Computed values

Formula & Space group & Method & Remark & Net moment per formula unit [μB] \\
\hline
NaMn6TlO12 & P2 & r2SCAN & another spin order may be lower & 20.0 \\
B2 titanium nickelide & Pm-3m & r2SCAN & - & 0.00 \\
Sc3CoC4 & Immm & r2SCAN & the magnetic order is undecided & 0.00 \\
Ta5NiGa3 & P63/mcm & r2SCAN & the magnetic order is undecided & 0.00 \\
NiFe8Ga7Te8O48 & C2 & HSE06 & the magnetic order is undecided & 9.00 \\
TlRu(PO4)2 & R-3 & r2SCAN & - & 0.00 \\
MoAl6 & Cmcm & r2SCAN & - & 0.00 \\
Ti3C & P63/mmc & r2SCAN & the magnetic order is undecided & 0.00 \\
Pt2O3F2 & C2/c & r2SCAN & - & 0.00 \\
WRe2N & P3m1 & r2SCAN & - & 0.00 \\
YCrSi2 & Cmcm & r2SCAN & - & 0.00 \\
Cs3Li3TeSe2 & Pmmn & HSEsol & - & 0.00 \\
Sr6ScGa(BO3)6 & R-3 & r2SCAN & - & 0.00 \\
Hf2FeIr2CuGa2 & P-4m2 & r2SCAN & - & 0.00 \\
B27 iron monoboride & - & HSE06+D3 & - & 2.81 \\
cubic perovskite lead hafnium oxide & - & r2SCAN & - & 0.00 \\